Calculated properties

formula; space group; case; method; remark; result
BaP3; C2/m; -; HSE06+SOC; -; "Seebeck coefficient along the most conductive principal axis at 600 K without doping -347 μV/K; Seebeck coefficient along the most conductive principal axis at 900 K without doping -337 μV/K; Seebeck coefficient α without doping (second most conductive axis, T = 600 K) -587 μV/K; Seebeck coefficient α without doping (second most conductive axis, T = 900 K) -394 μV/K; intrinsic S at T = 600 K along the principal axis with the smallest σ -411 μV/K; intrinsic S at T = 900 K along the principal axis with the smallest σ -282 μV/K"
CsKSe; Pnma; -; diffusion Monte Carlo on cohesion (with LDA's fixed nodes); -; DMC cohesive energy 2.77 eV atom⁻¹
baddeleyite (O2Zr); -; Ta_Zr–Ca_Zr complex; HSE06; -; "metastable acceptor level (-1/0) above E_v 0.69 eV; metastable acceptor level (-1/0) below E_c 4.51 eV"
IrNa2O4Rb2; P21/c; -; r2SCAN; -; "Bader volume averaged over Rb sites 24.9 Å³; Bader volume averaged over Na sites 8.3 Å³; Bader volume averaged over Ir sites 21.1 Å³; Bader volume averaged over O sites 16.1 Å³"
Ca2Cu3Rh; R-3m; -; r2SCAN; -; "Ca 3d partial density of states at the Fermi level per eV per Ca atom 0.21; Rh 4d partial density of states at the Fermi level per eV per Rh atom 0.29; Cu 3d partial density of states at the Fermi level per eV per Cu atom 0.068"
AgAl5; P-3m1; -; PET-OMat-S (machine-learned potential); -; softest optical mode frequency at q = 0 (negative if unstable) 59.31 1/cm
Al5N2P2Bi; I-4m2; -; PET-OMat-S (machine-learned potential); -; mean atomic volume 17.8 Å³ per atom
delafossite CuLaO2; -; point defect V_Cu; r2SCAN with HSE06 band edges; further charges may be stable; emission bandwidth at 300 K for electron capture by a center of charge 0 0.47 eV